{"compound": "Hf3YKCN4", "space_group": "P63mc", "method": "r2SCAN meta-GGA", "energy of formation [eV per atom]": -1.55}